| crystal | space group | case | theory | remark | result |
|---|---|---|---|---|---|
| AuPdSn4 | I-4m2 | - | SevenNet-l3i5 (machine-learned potential) | - | formation energy -0.16 eV/atom |
| La2Pd6SbP | Pmmn | - | r2SCAN | - | nearest neighbours (Pd–P) 2.34 Å; nearest neighbours (Pd–Sb) 2.60 Å; nearest neighbours (La–Pd) 3.05 Å |
| monoclinic TiCa$_4$As$_4$ | C2/c | - | r2SCAN | - | formation energy -1.27 eV/atom |
| triclinic C$_{10}$H$_{10}$F$_6$N$_2$PPd | P$\bar{1}$ | - | HSE06 | - | calculated band gap 2.54 eV |
| Au2Bi | Fd-3m | holes | r2SCAN with spin–orbit coupling | The undoped crystal's own electrons and holes change the coefficient by 10 μV/K or more up to 10²¹ per cm³ at 300 K, up to 10²¹ at 600 K and up to 10²¹ at 900 K, and the second set's often at heavier doping and lower temperature too. Those values, of which some even have their sign reversed, hang on the overlap, and on giving electrons and holes the same relaxation time. r2SCAN can close a real gap | Seebeck coefficient at 600 K (doping 1e+18 per cm³) -1 μV/K; Seebeck coefficient at 600 K (doping 1e+19 per cm³) -1 μV/K; Seebeck coefficient at 600 K (doping 1e+20 per cm³) -1 μV/K; Seebeck coefficient at 600 K (doping 1e+21 per cm³) 0 μV/K |
| triclinic SbOF$_3$ | P$\bar{1}$ | - | r2SCAN+rVV10 | - | electrons per atom (filled shells, Sb 5s) 0.6; band centre from the valence band top (filled shells, Sb 5s) -7.79 eV; electrons per atom (filled shells, Sb 5p) 0.9; band centre from the valence band top (filled shells, Sb 5p) -4.35 eV; electrons per atom (filled shells, O 2p) 5.0; band centre from the valence band top (filled shells, O 2p) -1.45 eV |
| tetragonal In$_4$Ba$_9$N | I4/m | - | r2SCAN | - | states at the Fermi level per eV per atom of its element (Ba 5d) 0.49; states at the Fermi level per eV per atom of its element (In 5s) 0.018; states at the Fermi level per eV per atom of its element (In 5p) 1.30; states at the Fermi level per eV per atom of its element (N 2p) 0.18 |
| trigonal ZrCs$_2$As$_2$O$_6$ | P$\bar{3}$m1 | - | r2SCAN | - | field gradient Vzz (Cs) -7.21 ×10²¹ V/m²; field gradient's asymmetry (Cs) 0.00; quadrupole coupling size (Cs) 0.598 MHz; highest NQR line (Cs) 0.128 MHz; field gradient Vzz (Zr) 0.65 ×10²¹ V/m²; field gradient's asymmetry (Zr) 0.00 |
| geikielite (MgTiO3) | R-3 | - | HSE06 (on a learned potential's structures, which DFT didn't relax again where its forces were small, with any size correction from that potential's own relaxations, and in HSE06's lattice) | here with no correction for the supercell's size | migration barrier for O by vacancies along the easiest path, by HSE06 0.75 eV |
| orthorhombic InCaON | Pca2$_1$ | - | HSE06 | - | formation energy -1.31 eV/atom |
| As2SnTeSe4 | P1 | on the lattice of Sb2SnTeSe4 | GW (G0W0 from HSE06) | - | calculated band gap 2.00 eV |
| monoclinic Tl$_3$Na$_2$Br$_5$ | C2/m | - | r2SCAN+rVV10 shifted to the HSE06 gap | - | refractive index at 589 nm (at 46° from a) 2.11; refractive index at 589 nm (along b) 2.14; refractive index at 589 nm (at 15° from c) 2.18 |
| orthorhombic NiZr$_3$O | Cmcm | - | MACE-MPA-0 (machine-learned potential) | without LO-TO splitting | highest zone-center phonon frequency 336 cm-1 |
| cubic CuMoV$_2$ | Fm$\bar{3}$m | - | PET-OMat-S (machine-learned potential) | - | longitudinal speed of sound in a polycrystal 5.467 km/s; transverse speed of sound in a polycrystal 2.438 km/s; elastic Debye temperature 342.1 K |
| triclinic GaInNi$_2$O$_5$ | P$\bar{1}$ | - | r2SCAN+U | - | energy above competing phases 32 meV/atom |
| cubic C | Fd$\bar{3}$m | phosphorus-sulfur pair (PC–SC) | HSE06 | P_C–S_C(+3) may not be converged; shallow levels aren't counted | highest stable charge 3 e |